PtInSi (P4/nmm); r2SCAN; mean Bader charge (Pt): -1.78 e; mean Bader charge (In): 0.57 e; mean Bader charge (Si): 1.21 e
W3Mo (Fm-3m); r2SCAN; mean Bader charge (W): -0.06 e; mean Bader charge (Mo): 0.17 e
AuSn (I4/mmm); r2SCAN; mean Bader charge (Au): -0.61 e; mean Bader charge (Sn): 0.61 e
CuCo<sub>2</sub>F<sub>9</sub> (C2); r2SCAN+U; mean Bader charge (Cu): 1.82 e; mean Bader charge (Co): 2.06 e; mean Bader charge (F): -0.66 e